Calculated properties

formula & symmetry & theory & result \\
\hline
Fe$_{2}$Ga$_{5}$Ge & No. 2 & r2SCAN meta-GGA & unit cell volume 271.2 Å³; number of formula units Z 2; volume per atom 16.95 Å³ \\
ScHf$_{9}$N$_{12}$ & No. 12 & r2SCAN meta-GGA & unit cell volume (Z = 2) 545.2 Å³ \\
AgCo$_{2}$Al$_{3}$ & No. 123 & PET-OMat-S (machine-learned potential) & unit cell volume 79.60 Å³; number of formula units Z 1; volume per atom 13.27 Å³ \\
Mg$_{5}$Se$_{2}$Te$_{3}$ & No. 119 & r2SCAN meta-GGA & unit cell volume 611.6 Å³; number of formula units Z 2 \\
Ba7Ag(BO3)6 & P-1 & r2SCAN meta-GGA & unit cell volume 480.0 Å³; number of atoms in the cell 32 \\
Hf$_{5}$CP$_{4}$ & No. 87 & r2SCAN meta-GGA & unit cell volume (Z = 2) 336.9 Å³ \\
Ba2Ge3 & Imm2 & MACE-MPA-0 (machine-learned potential) & unit cell volume 326.6 Å³; number of formula units Z 2 \\
Li4ZnCdGe2S8 & Amm2 & r2SCAN meta-GGA & unit cell volume 652.6 Å³; number of formula units Z 2 \\
In$_{5}$Ga$_{2}$Sb$_{7}$ & No. 160 & r2SCAN meta-GGA & unit cell volume (hexagonal axes, Z = 3) 1404 Å³; volume per atom 33.42 Å³ \\
GaCl$_{2}$ (gallium dichloride) & No. 52 & DFT (PBEsol) & unit cell volume 636.1 Å³; number of atoms in the cell 24 \\
LiBe$_{2}$(BO$_{3}$)F$_{2}$ & No. 5 & r2SCAN meta-GGA & unit cell volume 206.5 Å³; number of formula units Z 2 \\
Ag$_{2}$HgTiO$_{4}$ & No. 164 & MACE-MPA-0 (machine-learned potential) & unit cell volume 115.6 Å³; number of atoms in the cell 8 \\
ordered InP$_{0.5}$As$_{0.5}$ & No. 160 & DFT (PBE) & unit cell volume (hexagonal axes, 12 atoms) 335.6 Å³; volume per atom 27.97 Å³ \\
Ti$_{5}$Pd$_{4}$Pt & No. 123 & r2SCAN meta-GGA & unit cell volume 154.2 Å³; number of formula units Z 1 \\
Tl$_{2}$HgI$_{4}$ & No. 40 & r²SCAN+rVV10 & unit cell volume 1100 Å³; number of atoms in the cell 28 \\
CaMg$_{2}$Y$_{3}$Te$_{3}$Se$_{3}$ & No. 8 & MACE-MPA-0 (machine-learned potential) & unit cell volume (24 atoms) 629.6 Å³; volume per atom 26.23 Å³ \\
Sr2MgWO6 & I4/m & HSE06 hybrid DFT & unit cell volume (20 atoms) 246.8 Å³; volume per atom 12.34 Å³ \\
Mn2Ni4InGa & R-3m & DFT (PBEsol) & unit cell volume (hexagonal axes) 298.7 Å³; number of formula units Z 3 \\
CsK$_{2}$H$_{6}$N$_{3}$ & No. 8 & HSE06 hybrid DFT & unit cell volume (24 atoms) 384.7 Å³ \\
TmNiGe & No. 194 & DFT (PBEsol) & unit cell volume (6 atoms) 104.3 Å³ \\
PtS$_{2}$Cl$_{2}$ & No. 12 & r²SCAN+rVV10 & unit cell volume (10 atoms) 207.1 Å³; volume per atom 20.71 Å³ \\
BaZrN$_{2}$ & No. 122 & SOGGA & unit cell volume 298.4 Å³; number of formula units Z 4; volume per atom 18.65 Å³ \\
AlP (aluminum phosphide) & No. 55 & LAK & unit cell volume 338.6 Å³; number of atoms in the cell 16 \\
ZnCdNi$_{4}$O$_{8}$ & No. 119 & DFT (PBE) & unit cell volume 300.5 Å³; number of formula units Z 2 \\